DFT results

## AuCu2GeTe4 (I-42m, no. 121)
PET-MAD-S 1.6 (machine-learned potential) results
enthalpy of formation: -0.11 eV atom⁻¹

## CrTiS4 (P2/m)
HSE06 results
calculated band gap Eg: 0.00 eV

## D019 Ti3Al(0001) grown on tetragonal Cu2HgGeS4(103)
r2SCAN+rVV10 results
shortest interatomic distance across the interface: 2.24 Å
interfacial dipole energy: -0.806 eV

## CaEuH2I2 (P4mm, no. 99)
r2SCAN+rVV10 results
calculated band gap Eg: 0.94 eV

## Ti5Sn3 (P63/mcm), (0001) surface
r2SCAN results
work function: 3.56 eV

## Co6BSnPb (F-43m)
r2SCAN results
density of states N(E) averaged over approximately EF ± 0.4 eV: 0.915 states/eV per atom
spin polarization around the Fermi energy: -57.21 %
maximum spin magnetic moment on a single atom: 1.354 μB

## PtH2Br2 (Cmmm, no. 65)
HSE06+D3(BJ) results
lowest zone-centre optic mode frequency (negative when imaginary): 100.6 1/cm

## NbCuSiSb (Cmcm, no. 63)
r2SCAN+rVV10 results
atomic volume: 16.5 Å3/atom

## LaNiCu2 (P-1, no. 2)
r2SCAN results
real part ε1 of the complex permittivity for 633 nm light: 0.48
ε2 at 633 nm: 20

## SrAgAuZn2 (Imm2, no. 44)
r2SCAN results
spectral width of the hyperbolic regime: 0.00 eV
average interband ε₂ between 800 and 2500 nm: 42

## amorphous Hf52Sc48 oxynitride with 29% N
r2SCAN+rVV10 results
remark: a learned potential made the glass; this method failed its lab check; its conductivities tend to be low
Allen-Feldman thermal conductivity at 600 K: 1.00 W m⁻¹ K⁻¹

## TeSe2 (R-3m, no. 166)
r2SCAN+rVV10 results
effective mass of holes in the a–b plane: 0.52 m_0
hole effective mass along c: 0.73 m_0

## Ag4Sn2Se5 (10-11) (R-3m, no. 166), slab thickness = 7.2 Å
r2SCAN results
average nearest-neighbor distance ⟨dNN⟩: 2.611 Å
extent of the slab's atomic coordinates along the surface normal: 6.388 Å
min. internuclear distance: 2.511 Å

## Hf4ZrGa (C2/m, no. 12)
r2SCAN results
real part ε1 of the complex permittivity for 633 nm light: -5.6
ε2 at 633 nm: 22

## BiAlV2O8 (P-3m1, no. 164)
r2SCAN results
average electron effective mass: 2.00 m_0

## Ba6IrAgAu2 (R3, no. 146)
r2SCAN results
average Bader volume of Ba: 39.0 Å^3
average Bader volume of Ir: 46.1 Å^3
average Bader volume of Ag: 49.4 Å^3
average Bader volume of Au: 48.7 Å^3

## LaPrAl2O6 (Pmma, no. 51)
r2SCAN results
atomic volume: 10.8 Å3/atom

## ordered Rb0.5Li0.5NH2 (Pnma, no. 62)
HSE06 results
calculated minimum direct energy gap: 4.11 eV
calculated energy gap including spin-orbit interaction: 4.11 eV

## Al3BN4 (Cm), electrons
r2SCAN with spin–orbit coupling results
thermoelectric power at room temperature and a carrier density of 1e+18 cm⁻³: -410 uV/K
thermoelectric power at room temperature and a carrier density of 1e+19 cm⁻³: -220 uV/K
thermoelectric power at room temperature and a carrier density of 1e+20 cm⁻³: -79 uV/K
thermoelectric power at room temperature and a carrier density of 1e+21 cm⁻³: -41 uV/K

## TiRhAs (Pnma)
r2SCAN results
44 component of the elastic stiffness tensor in Voigt notation: 74.0 GPa
55 component of the elastic stiffness tensor in Voigt notation: 94.1 GPa
66 component of the elastic stiffness tensor in Voigt notation: 96.6 GPa

## Cd3MnS3Se (P4/mmm)
HSE06 results
remark: not the ground state; doubtful: it includes the strain energy of another functional's geometry
enthalpy of formation: -0.70 eV atom⁻¹

## Sr2AuPaS5 (Cmc21)
r2SCAN+rVV10 results
centre of gravity of the occupied S 3p states with respect to the top of the valence band: -3.11 eV

## CuBr2 (C2/m)
r2SCAN+rVV10 shifted to the HSE06 gap results
calculated absorption threshold measured from the band-gap energy: 0.70 eV
E_onset (direct absorption, α = 10/μm): 2.31 eV
α_direct at λ = 589 nm: 0.00 per μm
limiting efficiency of a 0.5-micrometre-thick solar cell based on the direct absorption spectrum: 10.9 %

## chalcopyrite CuBSe2 (I-42d, no. 122)
r2SCAN results
atomic volume: 16.9 Å3/atom

## TaNi6Zn (P-6m2, no. 187)
r2SCAN results
remark: metallic, and in good metals electrons carry most of the heat
Wiedemann–Franz electronic thermal conductivity at room temperature: 28 W m⁻¹ K⁻¹
Pugh ratio (K/G): 2.71
vl: 5.50 km s⁻¹
vt: 2.73 km s⁻¹
mean acoustic wave velocity: 3.07 km s⁻¹
Debye temperature θD: 404 K
κL,min: 1.2 W m⁻¹ K⁻¹

## ordered Cs0.5K0.5BH4 (R-3m, no. 166)
r2SCAN results
enthalpy of formation: -0.46 eV atom⁻¹

## Sr2Ag3ZnAl4 (P-4m2, no. 115)
r2SCAN results
bulk resistivity times mean free path along the axis where the product is largest: 18.3 ×10⁻¹⁶ Ω m²

## ordered Rb2Zr0.5Ti0.5Bi2 (I222, no. 23)
r2SCAN results
atomic volume: 44.4 Å3/atom

## TiPt4In (Cmcm, no. 63)
r2SCAN results
absorption cross section per particle volume (C_abs/V) for a small sphere immersed in water, 400 to 700 nm: 9.1 μm²/μm³
absorption cross section per particle volume (C_abs/V) for a small sphere immersed in water, 700 to 1350 nm: 2.9 μm²/μm³

## La3BeScS7 (P63, no. 173), for T = 300 K
r2SCAN results
median mean free path Λ of thermal energy carriers: 38 nm
v_median of heat-carrying phonons: 2.4 km s⁻¹
median lifetime of heat-carrying phonons: 15 ps

## VRhPdCu (P4mm)
r2SCAN with spin–orbit coupling results
magnetocrystalline anisotropy coefficient: 1.13 MJ/m³
magnetocrystalline anisotropy (MCA): 0.38 meV per magnetic atom

## Ti3Se2 (I4/mmm, no. 139)
r2SCAN+rVV10 results
ωp: 2.96 eV
square root of the mean-square Fermi velocity: 4.02 ×10⁵ m/s
ρλ: 23.4 ×10⁻¹⁶ Ω m²
smallest intraband plasma frequency: 0.75 eV
largest principal plasma frequency: 3.59 eV
ρλ product along the best axis: 15.9 ×10⁻¹⁶ Ω m²